Simulation summary

## TaW4Mo5 (P4/mmm)
r2SCAN meta-GGA results
mean Bader basin volume (Ta): 15.1 Å³
mean Bader basin volume (W): 16.6 Å³
mean Bader basin volume (Mo): 15.6 Å³

## L12 VIr3(100)/cubic yttrium monoselenide (100) interface
r²SCAN+rVV10 results
work of separation: 2.68 J/m²
shortest distance across: 2.81 Å
contact potential: 2.61 eV

## orthorhombic KF·2H2O (Pmc21)
r²SCAN+rVV10 results
mean electron mass: 0.57 electron masses

## tetragonal intermetallic Sc4Pt5In (P4/mmm)
r2SCAN meta-GGA results
interband ε2 (3 eV): 5.3
interband ε2 (5 eV): 15

## tetragonal intermetallic Ni8In2Bi (P4/mmm)
r2SCAN meta-GGA results
states at the Fermi level: 0.63 per eV per atom

## HfZr4Ru (C2/m)
r2SCAN meta-GGA results
mean interband ε2 from 800 to 2500 nm: 44

## hexagonal barium gallium germanide BaGaGe (P63/mmc)
r2SCAN meta-GGA results
density: 5.55 g/cm³
energy above competing phases: -6 meV/atom
cohesive energy: 3.56 eV/atom
states at Fermi level: 0.45 per eV per atom

## rhombohedral potassium silver iridium chloride KAg2IrCl6 (R-3)
r²SCAN+rVV10 results
nearest neighbours (Ir–Cl): 2.35 Å
nearest neighbours (Ag–Cl): 2.65 Å
nearest neighbours (K–Cl): 3.09 Å

## monoclinic NiSbAs (P2/m)
r2SCAN meta-GGA results
electrons per atom (filled shells, Ni 3d): 8.8
band centre from the Fermi level (filled shells, Ni 3d): -2.64 eV
electrons per atom (filled shells, Sb 5s): 1.7
band centre from the Fermi level (filled shells, Sb 5s): -9.65 eV
electrons per atom (filled shells, Sb 5p): 3.3
band centre from the Fermi level (filled shells, Sb 5p): -3.60 eV

## Tl2SrCaBr6 (R3)
r²SCAN+rVV10 results
mean Bader basin volume (Tl): 35.3 Å³
mean Bader basin volume (Sr): 19.3 Å³
mean Bader basin volume (Ca): 13.7 Å³
mean Bader basin volume (Br): 42.4 Å³

## Ga3AlSb4 (P-43m)
HSE06 hybrid DFT results
theoretical band gap: 1.06 eV

## orthorhombic intermetallic Zr3AuAl3 (Cmcm)
r2SCAN meta-GGA results
resistivity times mean free path along worst axis: 37.7 ×10⁻¹⁶ Ω m²

## monoclinic potassium copper tantalum selenide K3Cu3Ta2Se8 (C2/c)
r²SCAN+rVV10 results
mean Bader basin volume (K): 22.4 Å³
mean Bader basin volume (Cu): 14.8 Å³
mean Bader basin volume (Ta): 15.3 Å³
mean Bader basin volume (Se): 35.9 Å³

## monoclinic rubidium cerium holmium sulfide Rb3Ce2HoS6 (C2/m)
r²SCAN+rVV10 results
site moments without the 4f moments of Ho (Ce): 0.99 μB

## trigonal magnesium iodide MgI2 (P3m1), 2D sheet, 1 layer
G0W0+BSE results
binding energy of the lowest direct exciton: 1.263 eV
energy of the lowest bright exciton: 5.736 eV

## tetragonal In5P2As3 (I-4m2), -0.8% biaxial strain in the (110) plane
HSE06 hybrid DFT results
volume: 27.0 Å³ per atom

## monoclinic Bi3SbSe6 (P21/m)
r²SCAN+rVV10 results
electron mass (along b): 0.12 m_e
electron mass (at 8° from [101]): 0.63 m_e
electron mass (at 9° from [10−1]): 0.96 m_e

## rock-salt PbSe, holes
HSE06+SOC results
Seebeck coefficient at 600 K (doping 1e+18 per cm³): 74 μV/K
Seebeck coefficient at 600 K (doping 1e+19 per cm³): 200 μV/K
Seebeck coefficient at 600 K (doping 1e+20 per cm³): 119 μV/K

## tetragonal intermetallic BaScAu (P4/nmm)
r2SCAN meta-GGA results
mean Bader charge (Ba): 1.01 e
mean Bader charge (Sc): 1.45 e
mean Bader charge (Au): -2.46 e

## rhombohedral intermetallic Ni2Cu3 (R-3m)
rev-vdW-DF2 results
remark: doubtful: it includes the strain energy of another functional's geometry
energy of formation: 0.01 eV per atom

## orthorhombic intermetallic Ca3Co2Ga7 (Cmmm)
r2SCAN meta-GGA results
electrons per atom (filled shells, Co 3d): 8.0
band centre from the Fermi level (filled shells, Co 3d): -2.17 eV
electrons per atom (filled shells, Ga 4s): 1.3
band centre from the Fermi level (filled shells, Ga 4s): -6.39 eV
electrons per atom (filled shells, Ga 4p): 2.4
band centre from the Fermi level (filled shells, Ga 4p): -2.87 eV

## hexagonal cobalt(0001)/hexagonal dihafnium sulfide (0001) interface
r²SCAN+rVV10 results
work of separation: 4.54 J/m²
shortest distance across: 2.48 Å
contact potential: 0.40 eV

## AuIn2 (I4/mcm)
HSE06 hybrid DFT results
lowest optical phonon at the zone centre (negative if imaginary): 38.10 cm⁻¹

## monoclinic KOsONCl5 (P21/m)
r²SCAN+rVV10 results
Neel temperature: 7.9 K
mean field temperature: 50 K
Curie Weiss temperature: -47 K
magnon bandwidth: 27 meV
fastest magnon speed: 25 km/s

## orthorhombic CaGa2Se2Te2 (Cccm), +2.4% biaxial strain in the (001) plane
HSE06 hybrid DFT results
theoretical band gap: 1.76 eV

## Rb4ScU3S8 (R-3m)
r²SCAN+rVV10 results
field gradient Vzz (Sc): 0.24 ×10²¹ V/m²
field gradient's asymmetry (Sc): 0.00
quadrupole coupling size (Sc): 1.29 MHz
highest NQR line (Sc): 0.277 MHz

## tetragonal francium uranium sulfide Fr4US5 (I4)
r²SCAN+rVV10 shifted to the HSE06 gap results
refractive index at 589 nm (across c): 2.35
refractive index at 589 nm (along c): 2.17

## rhombohedral LaYPSe (R3m)
r²SCAN+rVV10 results
absorption of a small sphere in water (400 to 700 nm): 8.3 μm²/μm³
absorption of a small sphere in water (700 to 1350 nm): 25 μm²/μm³

## orthorhombic intermetallic Ca8Ga2Al (Immm)
r2SCAN meta-GGA results
net moment: 0.05 μB per atom

## triclinic lutetium vanadium oxide LuV2O6 (P-1), at 300 K
r²SCAN+U results
lattice thermal conductivity (a): 4.0 W/(m K)
lattice thermal conductivity (b): 4.1 W/(m K)
lattice thermal conductivity (c): 5.5 W/(m K)

## monoclinic cesium rubidium fluoride CsRb4F5 (C2/m)
r2SCAN meta-GGA results
mean electron mass: 0.47 electron masses

## chalcopyrite CuGaS2 (I-42d)
rev-vdW-DF2 results
lattice constant a: 5.345 Å
lattice constant c: 10.581 Å
observed: a = 5.36, c = 10.49 Å (chalcopyrite, 298 K)